First-principles data

crystal & symmetry & case & functional & calculated bandgap [eV] \\
\hline
BaLaMnO4 & I4mm, #107 & - & PBEsol+SOC & 0.00 \\
MnRh3S4 & P-43m, #215 & - & hybrid DFT (HSE06) & 0.00 \\
Ga4NP2As & I-42m & +1.8% shear strain between [110] and [001] & r²SCAN+rVV10 & 1.07 \\
ZnMn2F6 & Pnnm, #58 & - & hybrid DFT (HSE06) & 4.79 \\